DFT-HSE06 predicts that W substituting for Nb (site 2 of 2) in monoclinic Ti5Nb3CN7 in Cm (1-in-6 replacement) has a mean density of states in a window of roughly ±0.4 eV centred on EF of 0.285 states/eV per atom. DFT-PBEsol predicts that a neutral vacant Ga site (5-fold site) in triclinic SrAg3Ga9 in P-1 (26 atoms per supercell) (remark: doubtful: a label or description may not fit the structure that was computed) has a mean density of states in a window of roughly ±0.4 eV centred on EF of 0.336 states/eV per atom. r²SCAN+D3(BJ)+SOC gives Se substituting for N (next to 4 Hf, 1 Nb and 1 Zr) in tetragonal HfZr3NbN5 in I4mm (1-in-25 replacement) a mean density of states in a window of roughly ±0.4 eV centred on EF of 0.328 states/eV per atom. SCAN+rVV10 gives trigonal Nb3AlCN in P-3m1 a mean density of states in a window of roughly ±0.4 eV centred on EF of 0.414 states/eV per atom. PBEsol+D3(BJ) gives tetragonal U2Cu4P5 in I4/mmm a mean density of states in a window of roughly ±0.4 eV centred on EF of 0.882 states/eV per atom, a spin polarization around the Fermi energy of 43.73 % and a largest atomic spin magnetic moment of 1.008 μ_B. DFT-PBEsol predicts that Cu substituting for Ni (next to 12 Al) in Ni3Al8 in C2/m (1 in 9) has a mean density of states in a window of roughly ±0.4 eV centred on EF of 0.464 states/eV per atom. BEEF-vdW predicts that monoclinic Ge8Si5C3 in Cm has a mean density of states in a window of roughly ±0.4 eV centred on EF of 0.103 states/eV per atom. TASK gives Ba substituting for Nb in trigonal niobium monosulfide in P3m1 (1-in-18 replacement) a mean density of states in a window of roughly ±0.4 eV centred on EF of 0.576 states/eV per atom. DFT-PBEsol predicts that Ru substituting for Fe in tetragonal Fe2CoNi4 in I4/mmm (10% Ru doping) has a mean density of states in a window of roughly ±0.4 eV centred on EF of 1.363 states/eV per atom, a spin polarization around the Fermi energy of -29.57 %, a net spin magnetization integrated over the cell of 39.56 μ_B and a largest atomic spin magnetic moment of 2.412 μ_B. DFT-HSE06 gives orthorhombic Ta4Nb2Mo in Cmmm a mean density of states in a window of roughly ±0.4 eV centred on EF of 0.668 states/eV per atom, a modulus of rigidity (Hill average) of 55.76 GPa, a Young's modulus (Voigt–Reuss–Hill average) of 153.4 GPa, a maximum phonon frequency at Γ (simulation cell) of 323.6 cm^-1, an enthalpy of mixing ΔH_mix from the P6/mmm end members Ta4Nb3 and Ta4Mo3 of -11.36 meV atom⁻¹ and a Hill-averaged Poisson ratio of 0.376. DFT-PBEsol predicts that a neutral Pd vacancy (next to 3 As, 8 Pd and 2 Pt) in PtPd8As2 in P-1 (33-atom cell) has a mean density of states in a window of roughly ±0.4 eV centred on EF of 0.698 states/eV per atom. DFT-r2SCAN predicts that orthorhombic Sr2Bi2S7 in Imma (pressure: 4 GPa) (remark: doubtful) has a mean density of states in a window of roughly ±0.4 eV centred on EF of 0.281 states/eV per atom. DFT-r2SCAN gives a neutral vacant W site in tetragonal NbW in P4/nmm (32 atoms per supercell) a mean density of states in a window of roughly ±0.4 eV centred on EF of 0.714 states/eV per atom. DFT-HSE06 gives S substituting for C in monoclinic La2Ru2CGe2 in C2/m (1-in-4 replacement) a mean density of states in a window of roughly ±0.4 eV centred on EF of 0.382 states/eV per atom. HSE06+D3(BJ) predicts that PtInF6 in C2/m has a mean density of states in a window of roughly ±0.4 eV centred on EF of 0.324 states/eV per atom. r²SCAN+SOC gives GeSb in Pmna a mean density of states in a window of roughly ±0.4 eV centred on EF of 0.426 states/eV per atom. DFT-PBEsol gives Lu2Co3NiSi4 in Ibam (Ibam order with 25% unlike pairs) a mean density of states in a window of roughly ±0.4 eV centred on EF of 0.614 states/eV per atom and an energy relative to the C222 ordering of -3.379 meV atom⁻¹. DFT-r2SCAN gives Ti8CoIr in P21/m a mean density of states in a window of roughly ±0.4 eV centred on EF of 1.179 states/eV per atom. DFT-PBEsol predicts that tetragonal Hf2PdAu3 in P4mm has a mean density of states in a window of roughly ±0.4 eV centred on EF of 0.317 states/eV per atom and a maximum phonon frequency at Γ (simulation cell) of 167.6 cm^-1. mBEEF gives MoPd3 in Pm-3m a mean density of states in a window of roughly ±0.4 eV centred on EF of 0.683 states/eV per atom and a largest atomic spin magnetic moment of 1.914 μ_B. SOGGA gives a neutral Pd-on-Se antisite in 1T-PdSe2 in P-3m1 (27-atom cell) a mean density of states in a window of roughly ±0.4 eV centred on EF of 0.409 states/eV per atom. BLYP gives tetragonal Ni3CuAl2 in P4/mmm (remark: doubtful: the average over energy may be far from the value at the Fermi level itself, and can even change the other way) a mean density of states in a window of roughly ±0.4 eV centred on EF of 0.458 states/eV per atom. DFT-r2SCAN predicts that Al substituting for Co (next to 8 Co and 4 Ti) in tetragonal Ti2RhCo5 in I4/mmm (1-in-20 replacement) has a mean density of states in a window of roughly ±0.4 eV centred on EF of 0.733 states/eV per atom, a spin polarization around the Fermi energy of -78.83 % and a largest atomic spin magnetic moment of 1.465 μ_B. DFT-PBEsol gives monoclinic Ir4Fe in C2/m (pressure: 8 GPa) a mean density of states in a window of roughly ±0.4 eV centred on EF of 0.993 states/eV per atom and a largest atomic spin magnetic moment of 2.104 μ_B. DFT-PBEsol predicts that Pd substituting for Rh in orthorhombic NbRhNi2 in Pmmn (1-in-8 replacement) has a mean density of states in a window of roughly ±0.4 eV centred on EF of 0.656 states/eV per atom. BLYP predicts that Sr8InN4 in R-3m (remark: doubtful: the average over energy may be far from the value at the Fermi level itself, and can even change the other way) has a mean density of states in a window of roughly ±0.4 eV centred on EF of 0.411 states/eV per atom. DFT-PBEsol gives rhombohedral HfTi2Cr2N5 in R3m (ordered, space group R3m, 10% unlike pairs) (remark: not the ground state) a mean density of states in a window of roughly ±0.4 eV centred on EF of 0.490 states/eV per atom, a spin polarization around the Fermi energy of 22.02 %, a largest atomic spin magnetic moment of 2.244 μ_B and an energy relative to the R-3m ordering of 28.71 meV atom⁻¹. mBEEF gives Sb substituting for Sn in tetragonal Zr4NiSn in P4/mcc (1-in-4 replacement) a mean density of states in a window of roughly ±0.4 eV centred on EF of 1.113 states/eV per atom. DFT-r2SCAN gives monoclinic In2Al4N3As3 in Cm (cell parameters taken from Ga2Al4N3As3) a mean density of states in a window of roughly ±0.4 eV centred on EF of 0.050 states/eV per atom. DFT (LDA) predicts that a neutral S vacancy (site 6 of 10) in NbW4S10 in Cm (30-atom cell) has a mean density of states in a window of roughly ±0.4 eV centred on EF of 0.273 states/eV per atom. DFT-HSE06 gives ZrFe4Au in F-43m a mean density of states in a window of roughly ±0.4 eV centred on EF of 0.491 states/eV per atom, a spin polarization around the Fermi energy of -22.73 % and a largest atomic spin magnetic moment of 3.061 μ_B. DFT-PBEsol predicts that orthorhombic Sc3Hf2TaPt6 in Cmmm has a mean density of states in a window of roughly ±0.4 eV centred on EF of 0.810 states/eV per atom.